DFT results

r²SCAN+rVV10 run on triclinic C30H24Cl2CuN4O2 in P-1, #2 finished: net spin moment = 0.02 μB/atom
r2SCAN run on hexagonal Ca3IrIn3Sn2 intermetallic in P-62m, #189 finished: unscreened Drude plasma energy = 3.52 eV, minimum principal-axis bare plasma energy ħω_p,min = 3.45 eV, lowest bulk plasmon energy = 12.66 eV, solar-weighted absorptance of an optically thick sample = 47 %, visible transmittance T_vis at a film thickness of 10 nm = 23 %, width of the photon-energy range with hyperbolic dispersion = 0.00 eV
r2SCAN run on monoclinic CaO4Sr in C2, #5 (remark: signs depend on the cell's orientation) finished: lattice-mediated part of the Pockels coefficient r32 = 0.08 pm/V, lattice-mediated part of the Pockels coefficient r43 = -0.03 pm/V, lattice-mediated part of the Pockels coefficient r63 = -0.05 pm/V, lattice-mediated part of the Pockels coefficient r52 = 0.00 pm/V, lattice-mediated part of the Pockels coefficient r22 = -0.59 pm/V, lattice-mediated part of the Pockels coefficient r41 = 0.21 pm/V
HSE06 run on AlSbSSe3 in P1 finished: calculated band-gap energy = 2.29 eV
r2SCAN run on monoclinic Bi2BeS4 (bismuth beryllium sulfide) in P21/c, #14 finished: density = 5.42 g/cm^3, decomposition energy ΔEd (compound minus competing phases) = 126 meV atom⁻¹, cohesive energy = 3.41 eV per atom
N12 run on cubic Ti3Cu intermetallic in Pm-3n, #223, constrained to the Ti3Au lattice (remark: without LO-TO splitting) finished: top zone-centre optical mode = 273 cm^-1
HSE06 run on zinc blende gallium monoarsenide in F-43m, #216, B-O pair (BGa–OAs) (remark: B_Ga–O_As(-3) has rearranged away from the named sites) finished: spin magnetic moment in the -3 charge state = 0 μ_B
r²SCAN with spin–orbit coupling run on monoclinic ZnC4N2H4I2 in P21/m, #11, p-type conduction finished: maximum PF/τ at 300 K = 10 ×10¹⁰ W/(m K² s), maximum PF/τ at 600 K = 12 ×10¹⁰ W/(m K² s), maximum PF/τ at 900 K = 11 ×10¹⁰ W/(m K² s)
r²SCAN+rVV10 run on monoclinic C5H5CuIN3O2 in P21/c, #14 finished: hull distance = 338 meV atom⁻¹, cohesive energy = 4.60 eV per atom, density = 2.82 g/cm^3, heat of formation with spin-orbit effects included = -0.133 eV per atom
r²SCAN+rVV10 run on tetragonal BaAu2O2 (barium gold oxide) in I41/amd, #141, (001) surface finished: surface energy σ = 0.90 J/m^2
r2SCAN run on tetragonal AgZn2AlSe4 (silver zinc aluminum selenide) in I-42m, #121, calculated at 300 K finished: frequency below which phonons contribute 50% of κL in 100 nm grains = 54 cm^-1, frequency below which phonons contribute 90% of κL in 100 nm grains = 113 cm^-1
r2SCAN run on Y2NiAg3 in Pmm2 finished: worst-axis ρ0λ = 19.1 ×10⁻¹⁶ Ω m²
PBEsol run on tetragonal Ta3Nb2Au intermetallic in P4/mmm, #123, (101) surface, slab thickness = 12.6 Å finished: workfunction = 3.68 eV
r2SCAN run on orthorhombic BaMg4Pd intermetallic in Pmma, #51 finished: density = 3.57 g/cm^3, decomposition energy ΔEd (compound minus competing phases) = 4 meV atom⁻¹, cohesive energy = 2.47 eV per atom, DOS(EF) = 0.55 per eV per atom
r2SCAN run on Cs5CuAs2 in R-3m finished: average electronic part of the relative permittivity = 6.500, orientationally averaged refractive index in the long-wavelength limit = 2.549
r2SCAN run on monoclinic LiCaGaN2 (lithium calcium gallium nitride) in P21/c, #14, (102) surface, LiGa termination above N, from the bulk band edges finished: surface IP = 3.42 eV
r²SCAN+U run on trigonal MgMn6Nb4O18 (magnesium manganese niobium oxide) in P3, #143 finished: calculated direct band gap = 0.58 eV
r2SCAN run on tetragonal MnAgAu4 intermetallic in P4/mmm, #123 (remark: elastically unstable) finished: density = 15.3 g/cm^3
r²SCAN with spin–orbit coupling run on monoclinic HgCdO2 (mercury cadmium oxide) in C2/m, #12, mobile electrons (remark: The undoped crystal's own electrons and holes change the coefficient by 10 μV/K or more up to 10¹⁸ per cm³ at 900 K, and the second set's often at heavier doping and lower temperature too. Those values hang on the gap, and on giving electrons and holes the same relaxation time. r2SCAN usually makes a gap too narrow. HSE06 gives these bands a gap of 1.97 eV) finished: maximum PF/τ at 300 K = 2.8 ×10¹⁰ W/(m K² s), maximum PF/τ at 600 K = 7.7 ×10¹⁰ W/(m K² s), maximum PF/τ at 900 K = 14 ×10¹⁰ W/(m K² s)
ensemble Monte Carlo (on r²SCAN's valleys corrected by HSE06) run on wurtzite-derived MoN4Zn3 (remark: with couplings borrowed from higher states) finished: electron vd,max = 0.70 10⁷ cm/s, E-field to attain 90% of max. electron velocity = 1000 kV/cm, MC-simulated electron mobility μn along the applied field = 25 cm2/V·s, average electron energy at 100 kV/cm = 0.045 eV, average electron velocity over the first 50 nm at 100 kV/cm = 0.20 10⁷ cm/s, electron drift velocity under an applied field of 100 kV/cm = 0.20 10⁷ cm/s
r2SCAN run on Cu4SnP10 in R3m, (01-12) surface, ending in CuP2 over Cu2P2 and, on the other side, ending in Sn over CuP2 finished: average surface energy of the two slab faces = 1.03 J/m^2, average isotropic surface stress (positive = tensile) = 0.0 N/m
r²SCAN+U run on monoclinic GdMnO6Te in C2/c, #15 finished: hull distance = 0.0 meV atom⁻¹, density = 6.31 g/cm^3, heat of formation with spin-orbit effects included = -2.239 eV per atom
r²SCAN+rVV10 run on monoclinic BiIn2SnTe4 (bismuth indium tin telluride) in P2/m, #10 finished: average Bader charge of Bi = 0.69 e, average Bader charge of In = 0.62 e, average Bader charge of Sn = 0.67 e, average Bader charge of Te = -0.65 e
r2SCAN run on triclinic Zn3(HPO4)(SeO3)2·H2O in P-1, #2 finished: 3d orbital population per Zn atom (occupied states) = 9.9, occupied Zn 3d band centre relative to the VBM = -4.08 eV, 1s orbital population per H atom (occupied states) = 0.4, occupied H 1s band centre relative to the VBM = -7.33 eV, 3p orbital population per P atom (occupied states) = 1.1, occupied P 3p band centre relative to the VBM = -5.52 eV